First-principles data

When tetragonal PtU2C2 (#139) is calculated with r²SCAN, the centroid of the occupied C 2p PDOS (E_F = 0) is -2.99 eV.

When monoclinic Cr4Sc2Si3C3 (#15) is calculated with r²SCAN, the centroid of the occupied C 2p PDOS (E_F = 0) is -4.23 eV.

We ran r2SCAN+rVV10 on rhombohedral Hf3ScTe8 (#166) and found that its centroid of the occupied Te 5p PDOS (E_F = 0) is -2.22 eV.

When Tl2Mn2TiTe6 (C2/m) is calculated with r2SCAN+rVV10, the centroid of the occupied Ti 3d PDOS (E_F = 0) is -2.22 eV, the number of electrons in occupied 5s states per Te atom is 1.8, the centroid of the occupied Te 5s PDOS (E_F = 0) is -11.17 eV, the number of electrons in occupied 5p states per Te atom is 4.5 and the centroid of the occupied Te 5p PDOS (E_F = 0) is -2.67 eV.

We ran r2SCAN+rVV10 on rhombohedral PaY3Tl4Te8 (#166) and found that its centroid of the occupied Pa 5f PDOS (E_F = 0) is -0.65 eV, its number of electrons in occupied 5s states per Te atom is 1.7, its centroid of the occupied Te 5s PDOS (E_F = 0) is -11.93 eV, its number of electrons in occupied 5p states per Te atom is 4.5 and its centroid of the occupied Te 5p PDOS (E_F = 0) is -3.43 eV.

We ran r²SCAN on monoclinic NpPd2K2S4 (#12) and found that its centroid of the occupied Np 5f PDOS (E_F = 0) is -0.95 eV, its number of electrons in occupied 3p states per S atom is 4.7 and its centroid of the occupied S 3p PDOS (E_F = 0) is -3.21 eV.

When monoclinic SnLa6P2Se3 (#12) is calculated with r2SCAN+rVV10, the centroid of the occupied Sn 5p PDOS (E_F = 0) is -1.22 eV, the number of electrons in occupied 3p states per P atom is 3.8, the centroid of the occupied P 3p PDOS (E_F = 0) is -2.56 eV, the number of electrons in occupied 4p states per Se atom is 4.5 and the centroid of the occupied Se 4p PDOS (E_F = 0) is -4.05 eV.

When Ba3Ge2Te6 (I4/mmm) is calculated with r2SCAN+rVV10, the centroid of the occupied Te 5s PDOS (E_F = 0) is -10.72 eV, the number of electrons in occupied 5p states per Te atom is 4.8 and the centroid of the occupied Te 5p PDOS (E_F = 0) is -2.12 eV.

When Ca2InBi4 (I4/mmm) is calculated with r2SCAN+rVV10, the centroid of the occupied Bi 6p PDOS (E_F = 0) is -2.43 eV.

When rhombohedral SnCr4Te8 (#166) is calculated with r2SCAN+rVV10, the centroid of the occupied Te 5s PDOS (E_F = 0) is -10.98 eV, the number of electrons in occupied 5p states per Te atom is 4.4 and the centroid of the occupied Te 5p PDOS (E_F = 0) is -2.50 eV.

We ran r²SCAN on cubic Fe4YAs12 (#204) and found that its centroid of the occupied As 4p PDOS (E_F = 0) is -3.44 eV.

When monoclinic Ti5TlSe8 (#12) is calculated with r²SCAN, the centroid of the occupied Se 4p PDOS (E_F = 0) is -3.76 eV.

When monoclinic VCeKS4 (#11) is calculated with r2SCAN+rVV10, the centroid of the occupied V 3d PDOS (E_F = 0) is -3.09 eV, the number of electrons in occupied 3p states per S atom is 4.7 and the centroid of the occupied S 3p PDOS (E_F = 0) is -3.30 eV.